DFT results

Al3 Cu1 Sc2 [P3m1]; PET-OMAD-S (machine-learned potential); mean atomic volume: 17.4 Å³/atom
Fe1 Ir1 O7 Y2 [Imma]; r²SCAN+U; yttrium 4d density of states at the Fermi energy per eV per yttrium atom: 0.015; iron 3d density of states at the Fermi energy per eV per iron atom: 0.041; iridium 5d density of states at the Fermi energy per eV per iridium atom: 0.44; oxygen 2p density of states at the Fermi energy per eV per oxygen atom: 0.060
rhombohedral yttrium oxide fluoride, neutral V_O, charge state 0; CCSD(T) embedded in RPA+ (remark: this method missed its lab check); ΔE_f referenced to half a gas-phase O2 molecule: 7.58 eV
Ni4AlSi [C2/m]; DFT-r2SCAN; mean Bader basin volume V_Bader of Ni: 12.6 Å^3; mean Bader basin volume V_Bader of Al: 5.2 Å^3; mean Bader basin volume V_Bader of Si: 10.0 Å^3
B2 C2 Li1 Na1 [P-6m2]; DFT-r2SCAN; formation enthalpy: -0.27 eV atom⁻¹
Sr2Pd3Ga2 [C2/m]; DFT-r2SCAN; per-atom electron population of the occupied Pd(4d) states: 9.4; Pd 4d-band center vs. E_F (occupied states): -3.00 eV; per-atom electron population of the occupied Ga(4s) states: 1.4; Ga 4s-band center vs. E_F (occupied states): -6.32 eV; per-atom electron population of the occupied Ga(4p) states: 2.4; Ga 4p-band center vs. E_F (occupied states): -2.49 eV
Cd1 In4 O8 Zn1 [R3m], biaxial ε_∥ = -0.8%, (0001) plane; DFT-PBEsol (remark: without LO-TO splitting); highest optical phonon frequency at Γ: 621 cm-1
Y2PS [P4/mmm]; DFT-r2SCAN; stiffness coefficient c11: 177 GPa; stiffness coefficient c12: 80.6 GPa; stiffness coefficient c13: 28.7 GPa; stiffness coefficient c33: 234 GPa; stiffness coefficient c44: 48.5 GPa; stiffness coefficient c66: 99.8 GPa
Rh4 Sb4 Sr3 [I-43m]; DFT-r2SCAN; L* value: 72; a* value: -1; b* value: 2; chroma C*: 2
Mg2C3 [Pnnm], holes; r²SCAN+SOC; thermoelectric power (TEP) at 600 K with doping of 1e+18 per cubic centimetre: 700 uV/K; thermoelectric power (TEP) at 600 K with doping of 1e+19 per cubic centimetre: 502 uV/K; thermoelectric power (TEP) at 600 K with doping of 1e+20 per cubic centimetre: 306 uV/K; thermoelectric power (TEP) at 600 K with doping of 1e+21 per cubic centimetre: 132 uV/K
B6 Cd1 O12 Ra2 [R-3]; DFT-r2SCAN; formation energy relative to the convex hull: 0.0 meV per atom; cohesive energy of the solid: 6.26 eV atom⁻¹; volumetric mass density: 5.14 g/cc; formation energy with SOC: -2.676 eV atom⁻¹
Na3MoH8 [I-42m]; r²SCAN shifted to the HSE06 gap; optical absorption edge at 1 μm⁻¹ (direct transitions only): 3.15 eV; calculated E_onset − E_g: 0.17 eV; optical absorption edge at 10 μm⁻¹ (direct transitions only): 3.16 eV; direct absorption coefficient at 589 nm: 0.00 per μm; theoretical maximum power conversion efficiency of a 0.5 μm thick solar cell from direct absorption: 1.0 %